Br₈RbTi₂ (P-1) was studied in r²SCAN+U+rVV10, where its magnetic moment equals 0.09 μ_B/atom.
Within r²SCAN+rVV10, LaNaPbTe₃ (Imm2) is found to have a magnetic moment of 0.00 μ_B/atom.
Within r²SCAN, Cu₃Ge₂LiO₆ (R-3c) is found to have a magnetic moment of 0.00 μ_B/atom.
Within r²SCAN+rVV10, AlGaMgTe₄ (I-4) is found to have a magnetic moment of 0.00 μ_B/atom.
O₁₀Sc₂Se₃ (P2₁/c) was studied in r²SCAN+rVV10, where its magnetic moment equals 0.00 μ_B/atom.
SiTcW₈ (P4mm) was studied in r²SCAN, where its magnetic moment equals 0.00 μ_B/atom.
La₄N₄OY (I4/m) was studied in r²SCAN+rVV10, where its magnetic moment equals 0.00 μ_B/atom.
La2ZnTiO6 (P21/c) was studied in r²SCAN+rVV10, where its magnetic moment equals 0.00 μ_B/atom.
FeRu₃V₂ (P4/mmm) was studied in r²SCAN, where its magnetic moment equals 0.60 μ_B/atom.
Within r²SCAN, Cr₂GeZn (Pmmn) is found to have a magnetic moment of 0.00 μ_B/atom.
CoLa₃O₇ (Cmcm) was studied in r²SCAN+U, where its magnetic moment equals 0.19 μ_B/atom.
MnRh6Zn (P4/mmm) was studied in r²SCAN, where its magnetic moment equals 0.00 μ_B/atom.
Within r²SCAN, B₅NbSc₂ (Cmcm) (remark: the magnetic order is undecided) is found to have a magnetic moment of 0.07 μ_B/atom.
N₁₈Si₁₇Ti₃₆Y (P-6m2) was studied in r²SCAN, where its magnetic moment equals 0.00 μ_B/atom.
Cl₆InNpSn (P-31c) was studied in r²SCAN+U, where its magnetic moment equals 0.44 μ_B/atom.
Within r²SCAN+rVV10, ordered ZnIn₀.₇₅Ga₀.₂₅AsTe (P1) is found to have a magnetic moment of 0.00 μ_B/atom.
Within r²SCAN+U+rVV10, MnRhO2(SeO3) (Pmma) is found to have a magnetic moment of 0.40 μ_B/atom.
C₂NbSn₂V₃ (P3m1) was studied in r²SCAN, where its magnetic moment equals 0.00 μ_B/atom.
anatase-type tin dioxide was studied in r²SCAN, where its magnetic moment equals 0.00 μ_B/atom.
La2In3Ge3 (Pmmm) was studied in r²SCAN, where its magnetic moment equals 0.00 μ_B/atom.
Within r²SCAN+rVV10, zirconium trisulfide (ZrS₃) (P2₁/m) is found to have a magnetic moment of 0.00 μ_B/atom.
Ti4CrCo10Ge5 (R-3m) was studied in r²SCAN, where its magnetic moment equals 0.60 μ_B/atom.
Within r²SCAN, N₃Sc₄Zn (P6₃/mmc) is found to have a magnetic moment of 0.04 μ_B/atom.
FeO₆PdPt₂ (Cmmm) was studied in r²SCAN+U, where its magnetic moment equals 0.00 μ_B/atom.
Within rVV10, BiCl₆Cr (C2) (spins parallel) is found to have a magnetic moment of 0.38 μ_B/atom.
Within r²SCAN+U, AlCrLi₂O₄ (P2/m) is found to have a magnetic moment of 0.00 μ_B/atom.
CGa₄Mn₈N₃ (P-3m1) was studied in r²SCAN, where its magnetic moment equals 0.00 μ_B/atom.
MnFe6Pt (Pmm2) (on the lattice of MnFe6Ni) was studied in BEEF-vdW, where its magnetic moment equals 2.23 μ_B/atom.
Within r²SCAN, B₂Lu₃Ni₇ (P6₃/mmc) is found to have a magnetic moment of 0.00 μ_B/atom.
KNaRhF6 (P312) was studied in r²SCAN, where its magnetic moment equals 0.00 μ_B/atom.
Within r²SCAN+U, CoCrZrO5 (P4/nmm) is found to have a magnetic moment of 0.00 μ_B/atom.
Within r²SCAN+rVV10, NRa₂ (P6₃mc) is found to have a magnetic moment of 0.00 μ_B/atom.